First-principles data

formula, space group, case, functional, theoretical bandgap energy [eV]
Tl2Ag3InTe4, "P4_2/mcm, #132", -, HSE06 hybrid DFT, 0.35
NaCl, -, "slab model of the (001) surface, ~14 Å thick, outermost Na replaced by Ag", HSE06@PBE, 3.20